Crystal  Symmetry  Functional  g(E_F) [per eV per atom]
monoclinic VBiAgO5  C2/c  DFT-r2SCAN  0.057